Computed values

Crystal & Symmetry & Method & Result \\
\hline
Ni$_{3}$Sb & Cmcm & r2SCAN & unit cell volume (Z = 8) 412.8 Å³ \\
In$_{3}$AlP$_{3}$As & R3m & HSE06 & unit cell volume (hexagonal axes) 599.3 Å³; number of formula units Z 3 \\
Hf2NbO6 & P63/mmc & r2SCAN & unit cell volume (Z = 2) 235.3 Å³ \\
barium boride (BaB$_{6}$) & Pm$\bar{3}$m & PBE & unit cell volume (7 atoms) 77.77 Å³ \\
CdHgSeTe & Pmm2 & r2SCAN+D3(BJ) & unit cell volume (4 atoms) 126.6 Å³; volume per atom 31.66 Å³ \\
LiAg$_{4}$Zn$_{4}$ & I4/mmm & HSE06 & unit cell volume (18 atoms) 285.9 Å³ \\
ordered PdGe$_{0.5}$Si$_{0.5}$ & Pmn2$_{1}$ & PBE & unit cell volume 126.5 Å³; number of atoms in the cell 8 \\
FrIBr$_{6}$ & C2/m & r2SCAN+rVV10 & unit cell volume (16 atoms) 630.2 Å³ \\
Pd$_{7}$Al & Fm$\bar{3}$m & r2SCAN & unit cell volume (32 atoms) 470.7 Å³; volume per atom 14.71 Å³ \\
TaInS$_{2}$ & P$\bar{6}$m2 & PBE & unit cell volume 85.82 Å³; number of formula units Z 1 \\
MgVSe$_{2}$ & C2/m & r2SCAN & unit cell volume 157.1 Å³; number of atoms in the cell 8 \\
Sn$_{3}$Si & R3m & PBE & unit cell volume (hexagonal axes) 386.6 Å³; number of formula units Z 3 \\